DFT results

Within r2SCAN+rVV10, C15H10BrClO2S (P-1) is found to have a volume of the conventional unit cell of 682.8 Å³ and a number of formula units Z of 2.

Within r2SCAN+U, the potassium sodium cobalt oxide KNaCo2O4 (I-4) is found to have a volume of the conventional unit cell of 221.6 Å³ and a number of atoms in the cell of 16.

the hafnium tin carbide Hf3SnC4 (P-43m) was studied in DFT (PBE), where its conventional cell volume equals 130.2 Å³ and its number of atoms in the cell equals 8.

Within r2SCAN+rVV10, the barium holmium indium sulfide Ba2HoInS5 (Cmc2_1) is found to have a volume of the unit cell of 949.3 Å³ and a number of formula units Z of 4.

Within PET-MAD-S 1.6 (machine-learned potential), YSc2InN4 (I-4m2) is found to have a conventional cell volume of 201.0 Å³ and a number of atoms in the cell of 16.

the rubidium cadmium indium chloride RbCdInCl6 (P312) was studied in PET-OMAD-S+D3(BJ) (machine-learned potential), where its unit cell volume equals 261.6 Å³ and its number of formula units Z equals 1.

Within r2SCAN meta-GGA, the vanadium rhodium hydride VRhH (P4/mmm) is found to have a unit cell volume (3 atoms) of 28.89 Å³ and a volume per atom of 9.630 Å³.

Within optB88-vdW, monoclinic germanium phosphide is found to have a unit cell volume (Z = 12) of 521.0 Å³.

the beryllium zinc selenide BeZnSe2 (Pmc2_1) was studied in mBEEF, where its unit cell volume equals 159.2 Å³ and its number of formula units Z equals 2.

Cs2Cu2Cl2IBr (Amm2) was studied in DFT (PBEsol), where its unit cell volume (16 atoms) equals 488.0 Å³.

double perovskite Ba2CdWO6 (Fm-3m) was studied in LDA+U, where its volume of the conventional unit cell (Z = 4) equals 562.9 Å³.

K(NH3)2Cl (C2/c) was studied in r2SCAN+rVV10, where its unit cell volume (Z = 4) equals 449.6 Å³.

Within r2SCAN meta-GGA, UHf2ZrN4 (R-3m) is found to have a volume of the conventional unit cell (hexagonal axes) of 298.6 Å³, a number of atoms in the cell of 24 and a volume per atom of 12.44 Å³.

Within MACE-MPA-0 (machine-learned potential), Sc5SiSe2S3 (C2/m) is found to have a cell volume V of 454.5 Å³ and a number of formula units Z of 2.

Within DFT-LDA, Ge (germanium) is found to have a unit cell volume (8 atoms) of 174.7 Å³.

elpasolite Cs2NaUCl6 was studied in r2SCAN+U, where its volume of the unit cell (40 atoms) equals 1321 Å³ and its volume per atom equals 33.02 Å³.

Within DFT-LDA, CsGaS2-mC16 (C2/c) is found to have a conventional cell volume of 456.4 Å³, a number of atoms in the cell of 16 and a volume per atom of 28.53 Å³.

Within PBE+D3(BJ), MoSeTe (P3m1) is found to have a cell volume V (12 atoms) of 261.1 Å³ and a volume per atom of 21.76 Å³.

intermetallic NaLaSn (Pnma) was studied in r2SCAN meta-GGA, where its cell volume (Z = 4) equals 374.5 Å³.

Ti2RhAu3 (P4mm) was studied in PET-OMat-S (machine-learned potential), where its cell volume V (6 atoms) equals 99.20 Å³.

Within Stillinger-Weber (force field), Zn5S4Te (I-4m2) is found to have a conventional cell volume of 433.6 Å³, a number of formula units Z of 2 and a volume per atom of 21.68 Å³.

rock-salt BaS (Fm-3m) was studied in DFT (PBEsol), where its unit cell volume (Z = 4) equals 253.7 Å³ and its volume per atom equals 31.72 Å³.

Within r2SCAN meta-GGA, zinc blende silver iodide is found to have a volume of the unit cell of 284.4 Å³ and a number of formula units Z of 4.

Within r2SCAN meta-GGA, SnGe7Si2 (P2_1) is found to have a conventional cell volume of 464.2 Å³, a number of atoms in the cell of 20 and a volume per atom of 23.21 Å³.

Within r2SCAN meta-GGA, Th(TeO3)2 (thorium tellurite) (P2_1/c) is found to have a cell volume V (36 atoms) of 585.7 Å³ and a volume per atom of 16.27 Å³.

body-centered tetragonal indium was studied in MACE-MPA-0 (machine-learned potential) (remark: doubtful), where its volume of the conventional unit cell (2 atoms) equals 54.42 Å³.

intermetallic Y12Co5Ag (Immm) was studied in r2SCAN meta-GGA, where its unit-cell volume (36 atoms) equals 886.0 Å³.

YFeAsO6 (Pna21) was studied in r2SCAN+U+rVV10, where its unit cell volume (36 atoms) equals 380.2 Å³ and its volume per atom equals 10.56 Å³.

Within r2SCAN+D3(BJ), WSeTe (P6_3mc) is found to have a unit-cell volume of 137.0 Å³ and a number of formula units Z of 2.

Sb2SiS5 (P-1) was studied in r2SCAN+rVV10, where its unit-cell volume (16 atoms) equals 419.7 Å³.

SiGeN2O (Cc) was studied in SevenNet-0 (machine-learned potential), where its conventional cell volume (20 atoms) equals 264.0 Å³ and its volume per atom equals 13.20 Å³.

Within DFT (PBEsol), In4TeSeS2 (Pm) is found to have a conventional cell volume (8 atoms) of 207.2 Å³.